Computed values

Formula & Symmetry & Theory & Net spin moment (with spin-orbit coupling) [μB per formula unit] \\
\hline
orthorhombic Cd2Eu5Sb5O & Cmcm & r2SCAN+rVV10 & 33.70 \\
cubic PtCs4H6 & Im-3m & r2SCAN+rVV10 & 1.41 \\